{"compound": "Ni₂GeSi", "space_group": "P4/nmm", "method": "GGA-PBEsol", "conventional cell volume [Å³]": 96.55, "number of formula units Z": 2}
{"compound": "VMoAs₂₂Te₁₂Se₂₄", "space_group": "P1", "method": "r²SCAN+rVV10", "unit cell volume (Z = 1) [Å³]": 1552}
{"compound": "MoS₃", "space_group": "Ama2", "method": "r²SCAN+rVV10", "unit cell volume (Z = 4) [Å³]": 445.6}
{"compound": "Sr₂NCl", "space_group": "R3̄m", "method": "SevenNet-0 (machine-learned potential)", "cell volume V (hexagonal axes) [Å³]": 283.6, "number of formula units Z": 3}
{"compound": "Ba2TiZrO6", "space_group": "P4/mmm", "method": "MACE-MPA-0 (machine-learned potential)", "unit cell volume [Å³]": 143.1, "number of formula units Z": 1}
{"compound": "NaLiBa₂F₆", "space_group": "Fm3̄m", "method": "r²SCAN+rVV10", "volume of the conventional unit cell (40 atoms) [Å³]": 533.2}
{"compound": "K₃V₃O₈", "space_group": "P3̄m1", "method": "r²SCAN+U", "cell volume V [Å³]": 203.3, "number of atoms in the cell": 14}
{"compound": "Ag₃BiSe₄", "space_group": "C2/m", "method": "r²SCAN", "cell volume V [Å³]": 372.3, "number of formula units Z": 2, "volume per atom [Å³]": 23.27}